Computed values

r2SCAN+rVV10 predicts that hexagonal BN(0001)/hexagonal Co(0001) (remark: this method missed its lab check) has a static relative permittivity of the film normal to the interface of 3.24.
vdW-DF2 predicts that Nb2CaO6 in #60 has a formation enthalpy of -3.25 eV per atom. In experiments on it, the formation enthalpy is -3.0807 eV/atom (298 K).